Simulation summary

Cu3AsSeS3 (Amm2) was studied in hybrid DFT (HSE06) (remark: doubtful), where its computed energy gap equals 0.48 eV.
CsCl4F (C2/m) was studied in r2SCAN with spin–orbit coupling, where its spin-orbit-induced spin splitting in the valence band equals 0.00 meV, its coefficient α of the SOC-induced valence-band spin splitting equals 0.00 eV Å, its SOC-induced conduction-band spin splitting equals 0.00 meV and its conduction-band spin-splitting coefficient α equals 0.00 eV Å.
Sr2EuOsO6 (P21/c) was studied in DFT (r2SCAN), where its hull distance equals 0.0 meV atom⁻¹, its energy of cohesion equals 5.65 eV atom⁻¹, its volumetric mass density equals 7.19 g/cc and its E_form (SOC) equals -2.564 eV atom⁻¹.
Hg2Pb2AsP2Sb (C2) (at the lattice parameters of Cd2Pb2AsP2Sb) was studied in PET-MAD-S 1.6 (machine-learned potential), where its lowest zone-center optical phonon frequency (negative if imaginary) equals 26.76 cm-1.